At the r²SCAN+rVV10 level, the (2-1-16) surface of Mg3Si2Te6 [R-3] shows a surface energy of 0.49 J/m².
According to r²SCAN+rVV10, Y4SnSb3 [Pm-3m] has a volume of 29.6 Å³ per atom.
According to DFT (r2SCAN), YTi3Bi4 [Fmmm, no. 69] has a nearest neighbours (Ti–Bi) of 2.90 Å and a nearest neighbours (Y–Bi) of 3.13 Å.
At the r²SCAN+rVV10 level, Cs2CaPaSe4 [P2/m, no. 10] shows a calculated least direct gap of 0.74 eV and a calculated band gap with spin-orbit coupling of 0.58 eV.
At the r²SCAN+rVV10 level, F-43m ZnTe(110) on P63/mmc MoSe2(0001) shows a work of separation of 0.21 J/m², a shortest distance across of 3.56 Å and an interface dipole of -0.07 eV.
At the r²SCAN+rVV10 level, amorphous P15Ge5Te47S33 (remark: a learned potential made the glass; the alloy has partly unmixed; its conductivities tend to be high) shows a Cahill-Pohl minimum thermal conductivity at 300 K of 0.28 W/(m K), a Cahill-Pohl minimum thermal conductivity at high temperature of 0.28 W/(m K), a longitudinal speed of sound of 2.40 km/s and a transverse speed of sound of 1.31 km/s.
At the HSE06 + SOC level, mobile holes (h⁺) in Li2C2O4 [P21/c, no. 14] shows a highest power factor over relaxation time (300 K) of 30 ×10¹⁰ W/(m K² s), a highest power factor over relaxation time (600 K) of 35 ×10¹⁰ W/(m K² s) and a highest power factor over relaxation time (900 K) of 33 ×10¹⁰ W/(m K² s).
At the HSE06 + SOC level, electrons in Ba8SrB6N12 [Pm-3m] shows a highest power factor over relaxation time (with a coefficient of at least 100 microvolt per K, 300 K) of 3.1 ×10¹⁰ W/(m K² s) and a highest power factor over relaxation time (with a coefficient of at least 100 microvolt per K, 600 K) of 29 ×10¹⁰ W/(m K² s).
At the DFT (PBEsol) level, MoV2C [Cmcm] shows a volume of 11.1 Å³ per atom.
At the DFT (r2SCAN) level, Gd3CuSnS7 [P63] shows an electron density of states mass of 1.7 m_e, an effective density of conduction states at 300 K of 5.4e+19 per cm³, a distance to the next conduction band of its spin of 0.09 eV, a distance to the conduction bottom of the other spin of 0.02 eV, a hole mass of 1.4 m_e and a hole density of states mass of 1.5 m_e.
At the r²SCAN + SOC level, C6H15BrN3NaO3 [P31c, no. 159] shows a valence spin splitting of 3 meV and a conduction spin splitting of 0.00 meV.
At the DFT (r2SCAN) level, VO2F [P1] shows an electrons per atom (filled shells, V 3d) of 2.8, a band centre from the valence band top (filled shells, V 3d) of -3.65 eV, an electrons per atom (filled shells, O 2p) of 4.6, a band centre from the valence band top (filled shells, O 2p) of -2.52 eV, an electrons per atom (filled shells, F 2p) of 5.6 and a band centre from the valence band top (filled shells, F 2p) of -3.54 eV.
At the r²SCAN+U level, SrBiMn2O6 [I4mm, no. 107] shows a plasma frequency of 3.36 eV, a rms Fermi velocity of 7.23 ×10⁵ m/s, a resistivity times mean free path of 31.7 ×10⁻¹⁶ Ω m², a lowest plasma frequency of 3.27 eV, a highest plasma frequency of 3.53 eV and a resistivity times mean free path along best axis of 30.6 ×10⁻¹⁶ Ω m².
At the DFT (r2SCAN) level, Sc7Ga(AsO4)8 [C2/m, no. 12] shows a formation energy of -2.33 eV per atom.
According to r²SCAN+U shifted to the HSE06 gap, VSi2O6 [Pbca, no. 61] has an onset of direct absorption at 1 per μm of 2.79 eV, a calculated onset above band gap of 0.01 eV, an onset of direct absorption at 10 per μm of 4.49 eV, a direct absorption at 589 nm of 0.00 per μm and an efficiency of an ideal solar cell 0.5 μm thick by direct absorption of 6.1 %.
At the DFT (r2SCAN) level, GaB3N4 [Pm, no. 6] (remark: without LO-TO splitting) shows a highest zone-center phonon frequency of 1242 cm⁻¹.